Calculated properties

| Compound | Symmetry | System | Method | Electronic heat capacity coefficient γ [mJ/(mol K²)] |
|---|---|---|---|---|
| ScRu2Bi | Fm-3m | (110) surface, 6.8 Å film | PBEsol+DMFT | 12.196 |
| TiPdAu2 | Pmmn | - | PBEsol+DMFT | 6.984 |
| Ti3Pd3Si2Ge | P-6 | - | PBEsol+DMFT | 7.803 |
| La2Ni2Al | Immm | - | PBEsol+DMFT | 10.395 |
| BaNi2Cd | R-3m | - | PBEsol+DMFT | 8.028 |
| Sc4MoAl3 | Fmmm | - | PBEsol+DMFT | 7.648 |
| V5Si | Cmmm | at 4.5 GPa | PBEsol+DMFT | 17.388 |
| VTaCN | P-6m2 | - | PBEsol+DMFT | 7.220 |